compound	space group	theory	result
cubic Ti2Co	Fm-3m	MACE-MPA-0 (machine-learned potential)	volume of the unit cell 190.4 Å³; number of atoms in the cell 12; volume per atom 15.87 Å³
rhombohedral Sb2Te3	-	PET-OMATPES (a learned potential that was trained on r²SCAN), at its own relaxed structure and not DFT's	unit cell volume (hexagonal axes, 15 atoms) 507.8 Å³
GaAs	-	DFT (PBEsol)	unit-cell volume (8 atoms) 184.3 Å³; volume per atom 23.03 Å³
As5Te7At	Cm	r²SCAN+rVV10	unit cell volume (26 atoms) 789.1 Å³; volume per atom 30.35 Å³
monoclinic NaGeBrF2	P2_1/m	r2SCAN meta-GGA	cell volume V 223.5 Å³; number of formula units Z 2
rhombohedral WTa4	R-3m	EAM (force field)	unit cell volume (hexagonal axes) 262.7 Å³; number of atoms in the cell 15
AgSn	I4/m	r2SCAN meta-GGA	volume of the unit cell (Z = 8) 360.7 Å³
IrNiAg3Pt2	Cm	DFT (PBEsol)	volume of the conventional unit cell (Z = 2) 209.2 Å³; volume per atom 14.94 Å³
tetragonal Ac2CaS4	I-42d	r2SCAN meta-GGA	cell volume (28 atoms) 714.3 Å³; volume per atom 25.51 Å³
orthorhombic Al4RhBa	Pmma	r2SCAN meta-GGA	volume of the conventional unit cell 259.0 Å³; number of formula units Z 2
Fe2CoPdPt4	P4mm	r2SCAN meta-GGA	volume of the conventional unit cell (8 atoms) 112.5 Å³
rhombohedral SnCsCl3	R3m	r²SCAN+rVV10	cell volume (hexagonal axes) 509.9 Å³; number of atoms in the cell 15; volume per atom 33.99 Å³
rhombohedral SnPbO3	R3m	DFT (PBE)	unit-cell volume (hexagonal axes, Z = 3) 216.2 Å³
Al2CS	I-42d	r2SCAN meta-GGA	volume of the unit cell (Z = 4) 243.5 Å³
tetragonal InNbTiHf	P4mm	r2SCAN meta-GGA	conventional cell volume 78.59 Å³; number of atoms in the cell 4
tetragonal RuLaGeO	P4/nmm	r²SCAN+rVV10	conventional cell volume 146.8 Å³; number of formula units Z 2
Ti2TaNbCo8	P3m1	DFT (PBE)	unit cell volume 150.2 Å³; number of formula units Z 1
rhombohedral Sn4Se3S	R-3m	r²SCAN+rVV10	volume of the conventional unit cell (hexagonal axes) 1348 Å³; number of formula units Z 6; volume per atom 28.08 Å³
orthorhombic MoTi	Cmmm	r2SCAN meta-GGA	volume of the conventional unit cell 319.8 Å³; number of atoms in the cell 20
tetragonal Cu4AgO5	I4/m	r²SCAN+rVV10	unit-cell volume (Z = 2) 211.4 Å³
tetragonal InAuSb2	P4mm	DFT (PBEsol)	cell volume 93.69 Å³; number of atoms in the cell 4
scheelite-type BaMoO4	I41/a	DFT-LDA	conventional cell volume (Z = 4) 376.1 Å³
cubic InFe7N2	Fm-3m	HSE06 hybrid DFT	cell volume 470.5 Å³; number of atoms in the cell 40
orthorhombic ZnMnV	Ama2	r2SCAN meta-GGA	volume of the conventional unit cell (24 atoms) 304.4 Å³